{"formula": "layered perovskite Ca2Nb2O7", "sg": "No. 4", "xc": "r2SCANh", "total magnetic moment per atom [Bohr magnetons per atom]": 0.00}
{"formula": "Ta2WCu", "sg": "Fm-3m", "xc": "MS2", "cell volume per atom [Å³/atom]": 15.7}
{"formula": "swedenborgite NaBe4SbO7 (0001) surface", "case": "Be-terminated, with NaO3 beneath, from the bulk band edges", "xc": "r2SCAN", "conduction band minimum below the vacuum level [eV]": 1.86}
{"formula": "Mg6Pd10Cu", "sg": "No. 162", "xc": "r2SCAN", "unscreened Drude ħω_p [eV]": 4.91, "smallest principal Drude plasma energy ħω_p [eV]": 4.69, "plasmonic figure of merit −ε′/ε″ at 633 nm": 0.52, "percentage of solar radiation absorbed by an opaque slab [%]": 34, "visible light transmission (VLT) through a 10 nm film [%]": 33, "energy width ΔE of the hyperbolic window [eV]": 0.00}
{"formula": "monolayer HfS2 on HfTe2", "xc": "r2SCAN+rVV10", "unrelaxed work of separation W_sep [J m⁻²]": 0.232, "sheet-to-surface distance [Å]": 3.486, "contact work function [eV]": 4.885, "VL shift on addition of the two-dimensional layer [eV]": 0.271}
{"formula": "monolayer MoS2/Pt (110) interface", "xc": "r2SCAN+rVV10", "unrelaxed work of separation W_sep [J m⁻²]": 1.82, "sheet-to-surface distance [Å]": 2.17, "contact work function [eV]": 5.41, "VL shift on addition of the two-dimensional layer [eV]": -0.368}
{"formula": "MnCu2Ga", "sg": "No. 225", "case": "initial space group I4/mmm", "xc": "rSCAN", "remark": "doubtful: it includes the strain energy of another functional's geometry", "structural energy difference relative to the Fm-3m form [meV atom⁻¹]": 0.95}
{"formula": "Rb3AcBi2Se6", "sg": "No. 12", "xc": "r2SCAN+rVV10", "main component V_zz of the EFG tensor at Bi [×10²¹ V/m²]": -1.98, "EFG asymmetry parameter η at the Bi site": 0.02, "magnitude of the Bi quadrupole coupling constant [MHz]": 20.2, "highest Bi NQR frequency [MHz]": 3.36, "main component V_zz of the EFG tensor at Ac [×10²¹ V/m²]": 13.0, "EFG asymmetry parameter η at the Ac site": 0.02}
{"formula": "KTcH2F8", "sg": "P-1", "xc": "r2SCAN+rVV10 shifted to the HSE06 gap", "computed offset of the absorption onset above the band gap [eV]": 0.03, "absorption threshold for vertical transitions at α = 10 μm⁻¹ [eV]": 2.40, "589 nm absorption coefficient due to k-conserving transitions [per μm]": 0.00, "ideal solar cell efficiency for a 0.5 μm thick absorber with direct absorption only [%]": 2.9}
{"formula": "HfZn2Ga5", "sg": "C2/m", "xc": "r2SCAN", "modulus of elasticity in shear [GPa]": 34.2, "Young's modulus (Y) [GPa]": 89.9, "transverse contraction ratio": 0.32, "density [g/cm^3]": 8.17, "bulk modulus −V(∂P/∂V) [GPa]": 77.3, "universal anisotropy index (5G_V/G_R + K_V/K_R − 6)": 1.8}
{"formula": "IrCo3Ni2", "sg": "No. 156", "xc": "LDA", "DOS within ~0.2 eV of E_F [states/eV per atom]": 1.385, "spin polarisation near the Fermi level [%]": -30.72, "max. atomic spin moment m_s [Bohr magnetons]": 1.608}
{"formula": "chalcopyrite CdGeAs2", "case": "neutral cadmium vacancy, Cd-rich chemical potentials", "xc": "r2SCAN+rVV10", "formation energy before geometry optimization [eV]": 2.64, "total magnetic moment change ΔM [Bohr magnetons]": 0.0}